{"formula": "Rb4RhAuC4", "sg": "P-3m1, #164", "xc": "PBE", "unit-cell volume (10 atoms) [Å³]": 277.6, "volume per atom [Å³]": 27.76}
{"formula": "RbSnInCl6", "sg": "P312, #149", "xc": "PBEsol", "volume of the unit cell [Å³]": 299.7, "number of formula units Z": 1}
{"formula": "CdHgZnTe3", "sg": "Imm2, #44", "xc": "r2SCAN", "unit cell volume [Å³]": 395.8, "number of formula units Z": 2}
{"formula": "KFeCl4", "sg": "P-1", "xc": "r²SCAN+U+rVV10", "unit cell volume [Å³]": 677.5, "number of formula units Z": 4}
{"formula": "Ta7Co", "sg": "Im-3m, #229", "xc": "HSE06", "unit-cell volume (Z = 2) [Å³]": 272.4}
{"formula": "4H-Ag", "sg": "P63/mmc, #194", "xc": "PBE+rVV10L", "volume of the conventional unit cell [Å³]": 69.64, "number of atoms in the cell": 4}
{"formula": "CsBa", "sg": "Pm-3m, #221", "xc": "PBE", "cell volume V [Å³]": 132.5, "number of atoms in the cell": 2}
{"formula": "Cu6PtO8", "sg": "C2/m, #12", "xc": "r2SCAN", "unit cell volume [Å³]": 727.8, "number of formula units Z": 4}
{"formula": "hexagonal Be3N2", "xc": "r2SCAN", "conventional cell volume [Å³]": 67.77, "number of atoms in the cell": 10}
{"formula": "As2Te5", "sg": "Fdd2, #43", "xc": "r2SCAN", "remark": "doubtful: it relaxed to a cell whose proportions differ from the given one's by over 8%", "volume of the conventional unit cell (56 atoms) [Å³]": 2444, "volume per atom [Å³]": 43.64}
{"formula": "RaSrSeTe", "sg": "R3m, #160", "xc": "PBEsol", "unit cell volume (hexagonal axes) [Å³]": 446.6, "number of atoms in the cell": 12, "volume per atom [Å³]": 37.22}
{"formula": "FePdCu", "sg": "Imm2, #44", "xc": "r2SCAN", "volume of the conventional unit cell [Å³]": 77.82, "number of formula units Z": 2}
{"formula": "VB2", "sg": "R-3m, #166", "xc": "PET-OMat-S (machine-learned potential)", "cell volume (hexagonal axes) [Å³]": 150.8, "number of formula units Z": 6, "volume per atom [Å³]": 8.379}
{"formula": "TiRuTe", "sg": "F-43m", "xc": "WC", "cell volume [Å³]": 228.7, "number of atoms in the cell": 12}
{"formula": "In2AsAl2N5", "sg": "R3m, #160", "xc": "PET-OMat-S (machine-learned potential)", "unit cell volume (hexagonal axes, 30 atoms) [Å³]": 404.4}
{"formula": "AuCu2InSn4", "sg": "P-3m1, #164", "xc": "PET-OMAD-S (machine-learned potential)", "volume of the conventional unit cell [Å³]": 172.3, "number of atoms in the cell": 8, "volume per atom [Å³]": 21.54}
{"formula": "NiAs-type NbS", "xc": "PBE", "conventional cell volume (Z = 2) [Å³]": 64.06, "volume per atom [Å³]": 16.01}
{"formula": "Ca2Y2O5", "sg": "Cmce, #64", "xc": "HSE06", "unit cell volume [Å³]": 465.1, "number of atoms in the cell": 36}
{"formula": "ScGeSbS4", "sg": "R3m, #160", "xc": "vdW-DF-C09", "volume of the unit cell (hexagonal axes) [Å³]": 455.3, "number of atoms in the cell": 21, "volume per atom [Å³]": 21.68}
{"formula": "Pd2CuIn3", "sg": "P4/mmm, #123", "xc": "r2SCAN", "unit-cell volume (6 atoms) [Å³]": 103.3}
{"formula": "Ti2As", "sg": "P4/nmm", "xc": "MACE-MPA-0 (machine-learned potential)", "unit-cell volume [Å³]": 92.37, "number of formula units Z": 2}
{"formula": "TaMo2", "sg": "I4/mmm, #139", "xc": "r²SCAN+rVV10", "unit-cell volume [Å³]": 97.20, "number of formula units Z": 2}
{"formula": "barite (BaSO4)", "xc": "PET-OMat (a learned potential that was trained on PBE), at its own relaxed structure and not DFT's", "unit cell volume [Å³]": 364.8, "number of atoms in the cell": 24}
{"formula": "CuCoGe", "sg": "P-62m, #189", "xc": "PBEsol", "unit cell volume [Å³]": 109.4, "number of formula units Z": 3}
{"formula": "Ga2S2Te", "sg": "I41md, #109", "xc": "r2SCAN", "cell volume [Å³]": 521.2, "number of formula units Z": 4}
{"formula": "C10H12P2O4", "sg": "P-1, #2", "xc": "HSE06+D3", "unit-cell volume (28 atoms) [Å³]": 303.5, "volume per atom [Å³]": 10.84}
{"formula": "AgTl2CrCl6", "sg": "C2/m, #12", "xc": "PET-OMat-S (machine-learned potential)", "unit cell volume [Å³]": 519.3, "number of formula units Z": 2}
{"formula": "MnFe3O2(PO4)2", "sg": "C2, #5", "xc": "r²SCAN+U", "conventional cell volume (64 atoms) [Å³]": 726.4, "volume per atom [Å³]": 11.35}
{"formula": "Ba4AgP", "sg": "P2/m, #10", "xc": "PET-OMat-S (machine-learned potential)", "unit cell volume [Å³]": 308.9, "number of formula units Z": 1, "volume per atom [Å³]": 51.48}
{"formula": "YZrZn17", "sg": "R3m, #160", "xc": "r2SCAN", "unit cell volume (hexagonal axes) [Å³]": 857.9, "number of formula units Z": 3, "volume per atom [Å³]": 15.05}
{"formula": "Cu2GaTlS4", "sg": "I-4, #82", "xc": "MACE-MPA-0+D3(BJ) (machine-learned potential)", "volume of the conventional unit cell (16 atoms) [Å³]": 321.4, "volume per atom [Å³]": 20.09}
{"formula": "TiRhNiCu", "sg": "Pmmm", "xc": "HSEsol", "unit cell volume (4 atoms) [Å³]": 48.94}